[r²SCAN] Ni2Pd4Cu3In3 in P-1, (20-1) surface, no spin: work function = 4.64 eV
[PBEsol] Fe3Co2 in I4/mmm, (001) surface, 14.1 Å film: work function = 4.05 eV
[r²SCAN+rVV10] InBi in P4/nmm, (100) surface, ending in InBi over InBi: work function = 4.26 eV
[r²SCAN] MgNi6Si6(10-11) surface in P6/mmm, Si termination above 3 Ni: work function = 5.14 eV
[r²SCAN] AuHoPb(111) surface in F-43m, Pb termination above Au: work function = 4.13 eV
[r²SCAN] Cu2AuSn in Pmmn, (201) surface: work function = 4.51 eV
[HSE06] AlAu4(101) surface in I4/m, 11.6 Å slab: work function = 4.83 eV
[r²SCAN] CaCu5-type LaCo5 in P6/mmm, (0001) surface, ending in 3 Co over LaCo2: work function = 4.30 eV